Calculated properties

Within PBEsol+DMFT, LiMoOsIn (F-43m) is found to have an electronic heat capacity coefficient γ of 0.852 mJ/(mol K²).

Within PBEsol+DMFT, Ti6Cd2P (P-62m) is found to have an electronic heat capacity coefficient γ of 34.866 mJ/(mol K²).

BaRuP (P4/nmm) was studied in PBEsol+DMFT, where its electronic heat capacity coefficient γ equals 4.875 mJ/(mol K²).

Within PBEsol+DMFT, TaFeP (Pnma) is found to have an electronic heat capacity coefficient γ of 2.097 mJ/(mol K²).

Within PBEsol+DMFT, Nb (Im-3m) is found to have an electronic heat capacity coefficient γ of 3.879 mJ/(mol K²). In the lab, Nb (Im-3m) shows a Sommerfeld coefficient of 7.8 mJ/(mol K²) (normal state, critically selected value, low-temperature calorimetry).

Co2PtTiGe (Amm2) (at 6 GPa) was studied in PBEsol+DMFT, where its electronic heat capacity coefficient γ equals 46.850 mJ/(mol K²).

Within PBEsol+DMFT, Mo3Rh (Pm-3n) (keeping the Nb3Rh lattice) is found to have an electronic heat capacity coefficient γ of 18.768 mJ/(mol K²).

Within PBEsol+DMFT, TiBrI2 (Ama2) (+3% uniaxial strain along [010], other dimensions held) is found to have an electronic heat capacity coefficient γ of 60.08 mJ/(mol K²).

RuB (P63/mmc) was studied in PBEsol+DMFT, where its electronic heat capacity coefficient γ equals 1.340 mJ/(mol K²).

TaFePtPd (I-4m2) (-1% equibiaxial strain in (001)) was studied in PBEsol+DMFT, where its electronic heat capacity coefficient γ equals 41.20 mJ/(mol K²).

Within PBEsol+DMFT, NiAl5 (P4/mmm) is found to have an electronic heat capacity coefficient γ of 5.460 mJ/(mol K²).

Nb2MoZn (P4/mmm) (uniaxial strain ε = -0.75% along [110]) was studied in PBEsol+DMFT, where its electronic heat capacity coefficient γ equals 4.776 mJ/(mol K²).

YZn3Ru2 (Cmmm) (keeping the YZn3Co2 lattice) was studied in PBEsol+DMFT, where its electronic heat capacity coefficient γ equals 7.524 mJ/(mol K²).

Within PBEsol+DMFT, the (100) surface of FeCo4Ge (C2/m) (14.9 Å film) is found to have an electronic heat capacity coefficient γ of 82.50 mJ/(mol K²).

Nb4N5 (I4/m) (+0.75% uniaxial strain along [100]) was studied in PBEsol+DMFT, where its electronic heat capacity coefficient γ equals 4.563 mJ/(mol K²).

Within PBEsol+DMFT, MoPO5 (C2/c) (at 4 GPa) is found to have an electronic heat capacity coefficient γ of 29.729 mJ/(mol K²).